Computed values

Crystal & Symmetry & Case & Functional & Remark & Surface formation energy [J/m^2] \\
\hline
monoclinic V2Ti2C3(010) slab & C2/m & 7.5 Å thick layer & HISS & doubtful: it includes the strain energy of another functional's geometry & 3.7 \\
HfWN & P3m1 & (11-20) surface, 6.2 Å film & DFT-HSE06 & doubtful: it includes the strain energy of another functional's geometry & 2.5 \\
PdPt3Hg4 & P4/mmm & (100) surface & DFT-PBEsol & - & 1.1 \\
hexagonal HoHSe(11-22) slab & P-6m2 & terminated by HoHSe over HoHSe & DFT-r2SCAN & - & 1.1 \\
monoclinic FeK3O3(11-1) slab & C2/m & terminated by K over K2O & r2SCAN+U & - & 0.4 \\
orthorhombic Ga2Os(001) slab & Fddd & 10.9 Å thick layer & DFT-r2SCAN & - & 2.0 \\
layered perovskite RuSr2O4(001) slab & - & - & DFT-r2SCAN & - & 0.8 \\
monoclinic WLiP2O7(20-1) slab & C2 & - & r2SCAN+U & may be polar & 1.1 \\
tetragonal Ba3GeO(101) slab & I4/mcm & terminated by a half layer of BaGe over Ba & r2SCAN+rVV10 & - & 0.7 \\
monoclinic GaTaAs(20-1) slab & C2/m & - & DFT-r2SCAN & - & 1.2 \\
HP-Bi2O3(10-10) slab & P31c & terminated by O over O and BiO & DFT-r2SCAN & - & 0.5 \\
tetragonal Zr3P(001) slab & P42/n & - & DFT-PBEsol & - & 2.0 \\
NbNi2Si2 & I4/mmm & (103) surface, no spin & DFT-r2SCAN & - & 1.8 \\
L12 Ir3Hf(110) slab & - & - & DFT-r2SCAN & - & 3.0 \\
D024 Pd3Ti(0001) slab & P63/mmc & - & DFT-r2SCAN & - & 1.7 \\
triclinic K14AgBiO20P4(10-1) slab & P1 & - & DFT-r2SCAN & - & 0.3 \\